We ran vdW-DF-cx on Li₅PS (P4/mmm) (ε_[001] = +0.8%, uniaxial) and found that its volume is 14.3 Å^3/atom.
We ran r2SCAN+rVV10 on Ag₅Br₄F (R3m) and found that its volume is 26.5 Å^3/atom.
We ran HSE06+D3 on Sc15In16VS48 (P1) and found that its volume is 22.2 Å^3/atom.
We ran HSE06 on NbIrCo (P6₃/mmc) (ε_[11-20] = +1.2%, uniaxial) and found that its volume is 13.7 Å^3/atom.
When PdNi2Sn4 (R-3m) (at 16 GPa) is calculated with HSE06, the volume is 17.0 Å^3/atom.
We ran r²SCAN on Ti₄Nb₄Zn (I4/mmm) and found that its volume is 16.9 Å^3/atom.
We ran HSE06 on Ba₂HfOS₃ (Immm) and found that its volume is 24.0 Å^3/atom.
When In₅Al₃N₈ (Cm) is calculated with PET-OMAD-S (machine-learned potential), the volume is 13.4 Å^3/atom.
When FrCsPtH₂ (P4/mmm) (periodic 2/2 multilayer) is calculated with vdW-DF2, the volume is 29.6 Å^3/atom.
We ran r²SCAN on KTh₂Te₃ (P-3m1) and found that its volume is 35.2 Å^3/atom.
We ran r²SCAN on CsRhTiS₃ (P2₁/m) and found that its volume is 23.4 Å^3/atom.
We ran r2SCAN+rVV10 on CdSb2 (Pna21) and found that its volume is 35.3 Å^3/atom.
We ran SCAN+rVV10 on TiPt₃Se₆Te₂ (P3m1) and found that its volume is 22.5 Å^3/atom.
We ran r2SCAN+rVV10 on Ag₆TaNbS₈ (P-4m2) and found that its volume is 27.0 Å^3/atom.
We ran r²SCAN on Ga2AlN3 (Imm2) and found that its volume is 11.1 Å^3/atom.
We ran r²SCAN on Sr₄Mg₄GaSiSn₂ (Pm) and found that its volume is 28.5 Å^3/atom.